formula	symmetry	functional	result
chalcopyrite silver gallium telluride	-	optB88-vdW	cell volume 503.0 Å³; number of formula units Z 4
YSiCl	#164	r2SCAN+rVV10	conventional cell volume 136.5 Å³; number of formula units Z 2
ZnMgSeS	#156	HSE06 hybrid DFT	unit cell volume 92.08 Å³; number of formula units Z 1
In2Pt2B	#71	r2SCAN meta-GGA	unit cell volume (Z = 2) 167.3 Å³
BeTi3N4	R3m	r2SCAN meta-GGA	volume of the unit cell (hexagonal axes) 220.3 Å³; number of formula units Z 3; volume per atom 9.180 Å³
ScInS3	Cmc21	optB86b-vdW	cell volume V 464.8 Å³; number of formula units Z 4; volume per atom 23.24 Å³
NaCs2I3	#164	DFT (PBEsol)	unit cell volume (6 atoms) 282.8 Å³
GaAu2BS4	#82	r2SCAN meta-GGA	cell volume 295.8 Å³; number of formula units Z 2
Pt4TaLa2Si3	#115	PET-OMat-S (machine-learned potential)	unit cell volume 191.9 Å³; number of atoms in the cell 10
Hf2TiSiO8	#6	PET-OMat-S (machine-learned potential)	cell volume V 132.2 Å³; number of formula units Z 1
NbSc3N4	#139	r2SCAN meta-GGA	conventional cell volume 176.5 Å³; number of formula units Z 2; volume per atom 11.03 Å³
pyrochlore tungsten trioxide	-	r2SCAN+U	unit cell volume (Z = 16) 1076 Å³; volume per atom 16.82 Å³
Al2Ta4C3	#164	r2SCAN meta-GGA	unit cell volume (Z = 1) 120.7 Å³
lithium indium oxide (LiInO2)	#166	r2SCAN meta-GGA	unit cell volume (hexagonal axes) 162.2 Å³; number of atoms in the cell 12
Sr4ZnCdAs4	Cm	vdW-DF2	volume of the conventional unit cell (20 atoms) 615.1 Å³; volume per atom 30.76 Å³
NiLaGe3	#107	r2SCAN meta-GGA	unit cell volume (Z = 2) 187.9 Å³